With r²SCAN's bands fitted to HSE06's (with spin-orbit coupling), we obtain for CdCu₂O₄ [I4₁/a] a HSE06+SOC band gap of the bands used of 1.73 eV.
With r²SCAN's bands fitted to HSE06's (with spin-orbit coupling), we obtain for chalcopyrite ZnGeP2 [I-42d] a HSE06+SOC band gap of the bands used of 1.92 eV.
Calculations on LaOSe [Cmce] (temperature: 900, bands: hse06, carriers: electrons, doping: 19) with r²SCAN's bands fitted to HSE06's (with spin-orbit coupling) yield a HSE06+SOC band gap of the bands used of 1.38 eV.
Calculations on Pb2Bi2Te4S [P-3m1] with r²SCAN's bands fitted to HSE06's (with spin-orbit coupling) yield a HSE06+SOC band gap of the bands used of 0.16 eV.
Calculations on Y2TeS2 [Immm] with r²SCAN's bands fitted to HSE06's (with spin-orbit coupling) yield a HSE06+SOC band gap of the bands used of 2.51 eV.
With r²SCAN's bands fitted to HSE06's (with spin-orbit coupling), we obtain for stannite CuGaSe₄Zn₂ a HSE06+SOC band gap of the bands used of 1.69 eV.
With r²SCAN's bands fitted to HSE06's (with spin-orbit coupling), we obtain for CsGaP₂ [P2₁] (temperature: 900, bands: hse06, carriers: holes, doping: 19) a HSE06+SOC band gap of the bands used of 2.43 eV.
Calculations on STe₄Zn₅ [Imm2] with r²SCAN's bands fitted to HSE06's (with spin-orbit coupling) yield a HSE06+SOC band gap of the bands used of 1.81 eV.
Calculations on InS₂Y [R3̄m] (temperature: 600, bands: hse06, carriers: holes, doping: 19) with r²SCAN's bands fitted to HSE06's (with spin-orbit coupling) yield a HSE06+SOC band gap of the bands used of 1.50 eV.
Calculations on BeO₃Zn₂ [Cmc2₁] (temperature: 600, bands: hse06, carriers: electrons, doping: 19) with r²SCAN's bands fitted to HSE06's (with spin-orbit coupling) yield a HSE06+SOC band gap of the bands used of 3.98 eV.
Calculations on AuSbTe [C2/c] (temperature: 300, bands: hse06, carriers: holes, doping: 19) with r²SCAN's bands fitted to HSE06's (with spin-orbit coupling) yield a HSE06+SOC band gap of the bands used of 0.40 eV.